DFT results

compound & symmetry & method & remark & result \\
\hline
In$_2$PAs & #160 & DFT-PBE & - & volume of the unit cell (hexagonal axes) 336.1 Å³; number of formula units Z 3; volume per atom 28.01 Å³ \\
BeZn$_3$SeS$_3$ & #160 & hybrid DFT (HSE06) & - & unit cell volume (hexagonal axes) 459.8 Å³; number of formula units Z 3; volume per atom 19.16 Å³ \\
RhBi$_4$ & #230 & r2SCAN+rVV10 & - & unit cell volume (Z = 24) 3384 Å³; volume per atom 28.20 Å³ \\
BeZnGe$_2$As$_4$ & #121 & DFT (r2SCAN) & - & unit-cell volume 336.8 Å³; number of formula units Z 2 \\
BaSr & #221 & hybrid DFT (HSE06) & - & unit cell volume 123.9 Å³; number of formula units Z 1 \\
low-temperature Li$_3$AsO$_4$ & - & PET-OMAD-S (machine-learned potential) & - & cell volume 169.0 Å³; number of formula units Z 2 \\
SnH3Br & Cmc21 & MACE-MPA-0+D3(BJ) (machine-learned potential) & doubtful: it relaxed to a cell whose proportions differ from the given one's by over 8% & unit cell volume 386.1 Å³; number of atoms in the cell 20 \\
zinc-blende CdTe & #216 & HSEsol & - & cell volume 271.7 Å³; number of formula units Z 4 \\
RhPtZnIn & F-43m & DFT (r2SCAN) & - & unit cell volume 246.6 Å³; number of atoms in the cell 16 \\
Li4ZnPF3 & Cmcm & DFT (r2SCAN) & - & volume of the conventional unit cell 393.1 Å³; number of formula units Z 4; volume per atom 10.92 Å³ \\
Hf6MoWCo4 & I4/mmm & PET-OMat-S (machine-learned potential) & - & cell volume (24 atoms) 398.3 Å³ \\
MgH$_4$O$_2$Br$_2$ & #12 & OFR2 & - & unit-cell volume 274.6 Å³; number of formula units Z 2; volume per atom 15.25 Å³ \\
SrMn2P2 & P-3m1 & PET-OMat-S (machine-learned potential) & - & unit cell volume 90.98 Å³; number of formula units Z 1 \\
MnZn & #123 & DFT-PBEsol & - & cell volume 25.41 Å³; number of formula units Z 1 \\
BaTiP$_2$S$_8$ & #147 & PET-OMAD-S+D3(BJ) (machine-learned potential) & - & cell volume (Z = 1) 236.9 Å³ \\
FeCoP & #129 & DFT (r2SCAN) & - & unit cell volume (Z = 2) 67.20 Å³ \\
Fe$_4$N$_3$ & #139 & SevenNet-l3i5 (machine-learned potential) & - & unit cell volume 126.7 Å³; number of atoms in the cell 14 \\
BaMg2P2 & P-3m1 & DFT (LDA) & - & unit cell volume 120.7 Å³; number of atoms in the cell 5 \\
LuCuS$_2$ & #156 & DFT (r2SCAN) & - & volume of the unit cell (Z = 1) 77.47 Å³ \\
MgZn$_2$Te$_3$ & #9 & hybrid DFT (HSE06) & - & conventional cell volume (24 atoms) 733.2 Å³ \\
Sn$_3$S$_2$Se & #139 & TPSS & - & unit cell volume 305.7 Å³; number of atoms in the cell 12 \\
Mg4CdO5 & I4/m & hybrid DFT (HSE06) & - & unit cell volume 203.0 Å³; number of formula units Z 2 \\
Cs$_5$Tl$_3$Ni$_8$Cr$_{12}$O$_{48}$ & #146 & r2SCAN+U & - & unit cell volume (hexagonal axes) 3340 Å³; number of formula units Z 3 \\
Si-XII & - & MACE-MPA-0 (machine-learned potential) & doubtful & unit cell volume (hexagonal axes, 24 atoms) 441.9 Å³ \\